First-principles data

| Compound | Symmetry | System | Theory | Remark | Result |
|---|---|---|---|---|---|
| 1T-VS2 | P-3m1 | uniaxial strain ∥ [11-20]: +2.4% | rVV10 | - | lowest Γ-point phonon frequency excluding acoustic modes (imaginary reported as negative) 116.6 cm⁻¹ |
| Co2NiCaO6 | Pnma | - | r2SCAN+rVV10 | - | theoretical E_g^dir 0.30 eV |
| Sn4Pd3MgLa2 | P-4m2 | - | r²SCAN | - | unscreened Drude plasma energy 4.34 eV; smallest principal Drude plasma energy ħω_p 3.26 eV; lowest plasmon energy ħω_pl 12.66 eV; localized surface plasmon resonance quality factor −ε_1/ε_2 at 633 nm 0.09; solar energy absorption of an opaque layer 45 %; VLT (10 nm film) 33 % |
| C6H3N2SBr | P-1 | - | r2SCAN+rVV10 | - | single-crystal elastic constant C44 8.0 GPa; single-crystal elastic constant C55 4.8 GPa; single-crystal elastic constant C66 6.4 GPa; single-crystal elastic constant C14 -1.0 GPa; single-crystal elastic constant C15 1.1 GPa; single-crystal elastic constant C16 -1.3 GPa |
| Ni2MgO4 | I41/a | - | r2SCAN+U | - | VBM offset between the two spin channels 1.15 eV; spin splitting between the conduction band edges 1.42 eV |
| Sn2MgSr2 | C2/m | - | r²SCAN | - | reflectance at a wavelength of 450 nm 52 %; reflectance at a wavelength of 550 nm 52 %; reflectance at a wavelength of 633 nm 48 %; reflectance at a wavelength of 650 nm 48 % |
| Ta4IrZn3 | Pmmm | - | PET-MAD-S 1.6 (machine-learned potential) | - | lowest Γ-point phonon frequency excluding acoustic modes (imaginary reported as negative) 90.07 cm⁻¹ |
| CuAl5Te8 | C2 | - | r2SCAN and r2SCAN+rVV10 | signs depend on the cell's orientation | r12 (ionic) 0.27 pm/V; r61 (ionic) 0.19 pm/V; r32 (ionic) -0.26 pm/V; r43 (ionic) -0.22 pm/V; r22 (ionic) 0.08 pm/V; r52 (ionic) 0.08 pm/V |